GFN1-xTB (tight binding) gives rocksalt InAs a cell volume of 156.1 Å³ and a number of atoms in the cell of 8.